DFT results

When zirconium platinum antimonide (ZrPt$_5$Sb) (P4/mmm) is calculated with PET-MAD-S 1.6 (machine-learned potential), the cell volume V is 124.9 Å³ and the number of atoms in the cell is 7. When SrGeCl6 (Fm-3m) is calculated with r2SCAN, the volume of the conventional unit cell is 1109 Å³, the number of formula units Z is 4 and the volume per atom is 34.66 Å³.